{"formula": "C8H16Cl3N4S2Sb", "sg": "#2", "xc": "r²SCAN+rVV10", "electron band mass [m_0]": 6.10}
{"formula": "TbCl2F", "sg": "C2/c", "xc": "r2SCAN", "r.m.s. amplitude of vibration of terbium parallel to the a axis at 298 K [Å]": 0.086, "u_rms(Tb) along b at 298 K [Å]": 0.086, "r.m.s. amplitude of thermal vibration of Tb along the c-axis at T = 298 K [Å]": 0.080, "r.m.s. amplitude of vibration of chlorine parallel to the a axis at 298 K [Å]": 0.107, "u_rms(Cl) along b at 298 K [Å]": 0.123, "r.m.s. amplitude of thermal vibration of Cl along the c-axis at T = 298 K [Å]": 0.116}
{"formula": "Ti4Al2CN", "sg": "P-31m", "case": "at 5 GPa", "xc": "PBEsol", "V/N [Å3/atom]": 13}
{"formula": "V6Si5(011) (Ibam) deposited on Ti2N(110) (P4_2/mnm)", "xc": "r²SCAN+rVV10", "W_sep [J/m2]": 4.30, "smallest cross-interface atomic separation [Å]": 2.46, "interfacial contact potential [eV]": 1.11}
{"formula": "perovskite potassium trifluorocuprate(II)", "sg": "#140", "xc": "LAK", "remark": "in its own antiferromagnetic order", "net magnetic moment μ [Bohr magnetons per atom]": 0.0}
{"formula": "C18H8O2S2", "sg": "#14", "xc": "r²SCAN+rVV10", "mean net atomic charge of C from Bader analysis [e]": 0.04, "mean net atomic charge of H from Bader analysis [e]": 0.12, "mean net atomic charge of O from Bader analysis [e]": -1.19, "mean net atomic charge of S from Bader analysis [e]": 0.34}
{"formula": "Ba3Pb2(BO3)3Cl", "sg": "#20", "xc": "DD-RSH-CAM with spin-orbit coupling", "theoretical smallest vertical gap relative to the band gap E_g, both from DD-RSH-CAM [eV]": 0.02}
{"formula": "SrAgSn4", "sg": "P21/m", "xc": "r2SCAN", "ε_2 at 0.5 eV excluding the intraband (Drude) term": 138, "ε_2 at 0.75 eV excluding the intraband (Drude) term": 84, "ε_2 at 1 eV excluding the intraband (Drude) term": 59, "ε_2 at 1.25 eV excluding the intraband (Drude) term": 46, "ε_2 at 1.5 eV excluding the intraband (Drude) term": 35, "ε_2 at 2 eV excluding the intraband (Drude) term": 20}